Simulation summary

| compound | space group | method | result |
|---|---|---|---|
| Nb2Mo8Ga | C2/m | DFT (r2SCAN) | avg. Bader charge (Nb) 0.57 e; avg. Bader charge (Mo) -0.11 e; avg. Bader charge (Ga) -0.26 e |
| C₅H₁₃ClN₂O | P2₁, no. 4 | r2SCAN+rVV10 | avg. Bader charge (C) 0.37 e; avg. Bader charge (H) 0.20 e; avg. Bader charge (O) -1.26 e; avg. Bader charge (N) -1.23 e; avg. Bader charge (Cl) -0.77 e |